DFT results

Q: What does DFT (r2SCAN) give for monoclinic Y3MnCo3 (space group C2/m, No. 12)?
A: The states at the Fermi level is 0.30 per eV per atom.

Task: estimate the DFT (r2SCAN) result for CuAgAuZn3 (space group P21/m).
Answer: states at the Fermi level 0.26 per eV per atom

Task: estimate the DFT (r2SCAN) result for monoclinic Pd8Al2Ge (space group C2/m, No. 12).
Answer: states at the Fermi level 0.40 per eV per atom

Q: What does r²SCAN+rVV10 give for monoclinic NiTe2Se2 (space group C2/m, No. 12)?
A: The states at the Fermi level is 0.42 per eV per atom.

Task: estimate the DFT (r2SCAN) result for orthorhombic CoRh2Pt5 (space group Fmmm, No. 69).
Answer: states at the Fermi level 1.03 per eV per atom

Task: estimate the DFT (r2SCAN) result for orthorhombic MnPd5Pt2 (space group Pbam, No. 55).
Answer: states at the Fermi level 1.23 per eV per atom

Task: estimate the DFT (r2SCAN) result for orthorhombic Hf2Zn3Al (space group Fmmm, No. 69).
Answer: states at the Fermi level 0.39 per eV per atom

Task: estimate the DFT (r2SCAN) result for YPd2Si (space group Pnma).
Answer: states at the Fermi level 0.36 per eV per atom

Q: What does DFT (r2SCAN) give for cubic Au2HfAl (space group Fm-3m, No. 225)?
A: The states at the Fermi level is 0.26 per eV per atom.

Task: estimate the DFT (r2SCAN) result for Mn3Fe (space group Pmmm).
Answer: states at the Fermi level 0.66 per eV per atom

Task: estimate the DFT (r2SCAN) result for tetragonal Zr2Ru5InSi2 (space group P4/mbm, No. 127).
Answer: states at the Fermi level 0.38 per eV per atom

Q: What does r²SCAN+U give for orthorhombic La5Ti5O17 (space group Pnnm, No. 58)?
A: The states at the Fermi level is 0.066 per eV per atom.

Q: What does DFT (r2SCAN) give for tetragonal HoMn4Al8 (space group I4/mmm, No. 139)?
A: The states at the Fermi level is 0.29 per eV per atom.

Q: What does DFT (r2SCAN) give for orthorhombic Cu3MnTe2S2 (space group Cmm2, No. 35)?
A: The states at the Fermi level is 0.37 per eV per atom.

Task: estimate the r²SCAN+rVV10 result for BaAuSn2As (space group Cmcm).
Answer: states at the Fermi level 0.29 per eV per atom

Task: estimate the DFT (r2SCAN) result for tetragonal La2Au4ZnAl3 (space group P-4m2, No. 115).
Answer: states at the Fermi level 0.58 per eV per atom

Task: estimate the DFT (r2SCAN) result for Ca2MnPd4As3 (space group P-4m2).
Answer: states at the Fermi level 0.50 per eV per atom

Task: estimate the DFT (r2SCAN) result for Y6InAl5 (space group Immm).
Answer: states at the Fermi level 0.34 per eV per atom

Q: What does DFT (r2SCAN) give for monoclinic HfZrTiNi4As4 (space group Pm, No. 6)?
A: The states at the Fermi level is 0.23 per eV per atom.

Q: What does r²SCAN+rVV10 give for rhombohedral LiTl4Np3Te8 (space group R-3m, No. 166)?
A: The states at the Fermi level is 0.46 per eV per atom.

Task: estimate the DFT (r2SCAN) result for monoclinic La3Au2N (space group C2/c, No. 15).
Answer: states at the Fermi level 0.58 per eV per atom

Q: What does DFT (r2SCAN) give for rhombohedral Ba2Mg3Ga (space group R-3m, No. 166)?
A: The states at the Fermi level is 0.80 per eV per atom.

Q: What does DFT (r2SCAN) give for MgInSn (space group P2/m)?
A: The states at the Fermi level is 0.43 per eV per atom.

Task: estimate the r²SCAN+rVV10 result for ScTi4Te8 (space group R-3m).
Answer: states at the Fermi level 0.42 per eV per atom